DFT results

Cs8K4SiTe3F10 (I4/mmm, tetragonal) | HSE | net magnetic moment: 0.00 μB/formula unit
Y2NiF8 (C2/m, monoclinic) | HSEsol (remark: other calculations of this phase find no net moment) | magnetic moment per formula unit: 2.00 μB
Ba2HfOS3 (I4/mmm, tetragonal) | r²SCAN | magnetic moment: 0.00 μB/formula unit
Sc6Mg5Zn (Cmmm, orthorhombic) | r²SCAN | total magnetization per formula unit: 1.16 Bohr magnetons
CuScP2Se6 (P-31c, trigonal) | r²SCAN | total magnetic moment per formula unit: 0.00 μB
Zn5Ni24FeO30 (C2/m, monoclinic) | r2SCAN+U | magnetic moment: 4.00 μB per formula unit
PbTcBr6 (C2/m, monoclinic) | r2SCAN+rVV10 | net magnetisation: 0.00 μB per formula unit
copper germanate (CuGeO3) (P21/c, monoclinic) | r2SCAN+U | net magnetic moment: 0.00 μB/formula unit
K2Zn3S4 (P2/c, monoclinic) | r²SCAN | magnetic moment: 0.00 μB/formula unit
BiSBr (Pnma) | PBE+D3 | net moment per formula unit: 0.00 μB
SrNi4ZnP3 (Cmcm) | r²SCAN | magnetic moment: 0.00 μB per formula unit
beryllium chromate (BeCrO4) (Cc, monoclinic) | r2SCAN+U | total magnetic moment: 0.00 μB/formula unit
Ni2Ir3Zn3 (Amm2, orthorhombic) | r²SCAN (remark: the magnetic order is undecided) | total magnetic moment: 0.65 μB per formula unit
Hf4Zr6AlVN12 (C2) | r²SCAN (remark: another spin order may be lower) | total spin moment: 2.16 μB per formula unit
Bi3Se4 (R-3m) | vdW-DF3-opt2 | magnetic moment: 0.00 μB per formula unit
Ba2UMnO6 (Fm-3m, cubic) | PBEsol+U+SOC | magnetic moment: 4.76 μB per formula unit